{"compound": "cubic AgAl7 intermetallic", "space_group": "#225", "system": "cadmium-for-silver substitution (Cd_Ag), 1 in 4", "method": "DFT (r2SCAN)", "substitution energy [eV]": 0.45}